- orthorhombic MgAgAl (#38): r²SCAN states at the Fermi level per eV per atom of its element (Ag 4d) 0.035, states at the Fermi level per eV per atom of its element (Al 3p) 0.30
- C2H6ClNO4S2 (P21/c): r2SCAN+rVV10 hole mass (at 3° from [10−1]) 18 m_e, hole mass (along b) 36 m_e
- AgCdAlTe3 (Cm), -0.8% biaxial strain in the (001) plane: r²SCAN electron effective mass 0.13 electron masses
- monoclinic Rb2Ce2PuS6 (#12): r2SCAN+rVV10 states at the Fermi level per eV per atom of its element (Ce 5d) 0.009, states at the Fermi level per eV per atom of its element (Ce 4f) 5.12, states at the Fermi level per eV per atom of its element (Pu 6d) 0.011, states at the Fermi level per eV per atom of its element (Pu 5f) 2.64, states at the Fermi level per eV per atom of its element (S 3p) 0.011
- cubic Y3Cu3Sb4 (#220), holes in the valence band: r2SCAN + SOC (remark: The undoped crystal's own electrons and holes change the coefficient by 10 μV/K or more up to 10¹⁹ per cm³ at 600 K and up to 10²⁰ at 900 K, and the second set's often at heavier doping and lower temperature too. Those values, of which some even have their sign reversed, hang on the gap, and on giving electrons and holes the same relaxation time. r2SCAN usually makes a gap too narrow. HSE06 gives these bands a gap of 0.51 eV) Seebeck coefficient at 900 K (doping 1e+18 per cm³) -86 μV/K, Seebeck coefficient at 900 K (doping 1e+19 per cm³) 4 μV/K, Seebeck coefficient at 900 K (doping 1e+20 per cm³) 266 μV/K, Seebeck coefficient at 900 K (doping 1e+21 per cm³) 119 μV/K
- Zr2BBi (P63/mmc): r²SCAN absorption of a small sphere in water (400 to 700 nm) 17 μm²/μm³, absorption of a small sphere in water (700 to 1350 nm) 5.0 μm²/μm³
- triclinic NaMo3O4(PO4)3 (#2): r2SCAN+U shifted to the HSE06 gap calculated onset above band gap 0.83 eV, onset of direct absorption at 10 per μm 4.47 eV, direct absorption at 589 nm 0.00 per μm, efficiency of an ideal solar cell 0.5 μm thick by direct absorption 7.6 %
- orthorhombic ordered Ga0.5Al0.5N (#26): r²SCAN Frohlich coupling (hole) 1.6, Frohlich coupling (electron) 0.58
- monoclinic ordered IrSi0.5Ge0.5P (#6), periodic 2/2 multilayer: r²SCAN shear modulus (Hill average) 133.9 GPa, Young's modulus (Hill average) 326.5 GPa, Poisson's ratio (Hill average) 0.220, longitudinal speed of sound in a polycrystal 6.189 km/s, transverse speed of sound in a polycrystal 3.710 km/s, elastic Debye temperature 489.4 K
- a-Si0.8Tm0.2O1.9/Si: r²SCAN (remark: a learned potential made the glass; this method failed its lab check) insulator density 3.368 g/cm³, insulator's optical permittivity 2.357
- rhombohedral MgInTe2 (#166): r2SCAN+rVV10 field gradient's asymmetry (Te) 0.00
- tetragonal TaNb2Al2 (#127): r²SCAN quadrupole coupling size (Nb) 23.8 MHz, highest NQR line (Nb) 3.66 MHz, field gradient Vzz (Al) 1.00 ×10²¹ V/m², field gradient's asymmetry (Al) 0.49, quadrupole coupling size (Al) 3.54 MHz, highest NQR line (Al) 1.02 MHz
- orthorhombic IrAgGa4 (#65): r²SCAN states at the Fermi level 0.24 per eV per atom
- tetragonal InSb4F13 (#82): r²SCAN powder d 0.11 pm/V, largest d with pump and harmonic polarised alike 0.15 pm/V, Miller ratio 0.017 pm/V
- AcSbOS2 (P4/nmm): r2SCAN+rVV10 shifted to the HSE06 gap refractive index at long wavelengths 4.19, electronic permittivity 17.6, birefringence at long wavelengths 2.067, birefringence at 589 nm 0.713, onset of direct absorption at 1 per μm 0.67 eV, calculated onset above band gap 0.00 eV
- monoclinic Ba3PtO6 (#12): r²SCAN (remark: elastically unstable) density 6.93 g/cm³
- tetragonal Mg2AuInSe4 (#121): r²SCAN powder d 3.82 pm/V, largest d with pump and harmonic polarised alike 5.22 pm/V, Miller ratio 0.021 pm/V
- Ba2YInSe5 (P21), Te substituting for Se (next to 1 Y), 1 in 20: r²SCAN lattice constant a 4.299 Å, lattice constant b 13.51 Å, lattice constant c 9.765 Å, mean distance from the doped site to its nearest neighbour 2.994 Å, change in volume per atom 1.066 %
- orthorhombic HfNbFe (#74): PET-OMat-S (machine-learned potential) formation energy -0.14 eV per atom
- hexagonal UNi6Ge6 (#191): GGA-PBEsol bulk modulus 162 GPa
- BiPaO4 (R-3m), (0001) surface: r²SCAN surface energy 0.77 J/m²
- trigonal ordered HfSe1.5Te0.5 (#156), neutral hafnium monovacancy (V_Hf) (site 3 of 4), 36-atom host supercell, chemical potentials taken from the elemental phases: DFT-LDA (remark: doubtful: it includes the strain energy of another functional's geometry) formation energy 4.19 eV
- monoclinic C10H18I2O4Sn (#15): r2SCAN+rVV10 volume 11.5 Å³ per atom
- cubic HfFe4Pd (#216): HSE volume 14.3 Å³ per atom